{"compound": "GaPd₃Mg", "space_group": "Cmcm", "method": "DFT-r2SCAN", "colour CIELAB (L*)": 79, "colour CIELAB (a*)": 6, "colour CIELAB (b*)": 9, "colour CIELAB (C*)": 10}
{"compound": "Cu₈K₃Se₆", "space_group": "C2/m", "method": "DFT-r2SCAN", "colour CIELAB (L*)": 57, "colour CIELAB (a*)": -4, "colour CIELAB (b*)": 3, "colour CIELAB (C*)": 5}
{"compound": "Ti3C2", "space_group": "Fddd", "method": "DFT-r2SCAN", "colour CIELAB (L*)": 71, "colour CIELAB (a*)": 3, "colour CIELAB (b*)": 2, "colour CIELAB (C*)": 4}
{"compound": "ZrNbMoIr", "space_group": "F-43m", "method": "DFT-r2SCAN", "colour CIELAB (L*)": 83, "colour CIELAB (a*)": -4, "colour CIELAB (b*)": -2, "colour CIELAB (C*)": 4}